Crystal; Symmetry; System; Functional; Result
(001)-oriented monoclinic MoMnSr2O6 surface; -; outermost layer O, subsurface 2 Sr, from the bulk band edges; hybrid DFT (HSE06); surface IP 3.66 eV
MgAg3La12Ge4S28; P3; -; r2SCANh; theoretical energy gap 0.66 eV